DFT results

bismoclite (bismuth oxychloride) by vdW-DF3-opt2 => unit cell volume (6 atoms) 112.3 Å³, volume per atom 18.71 Å³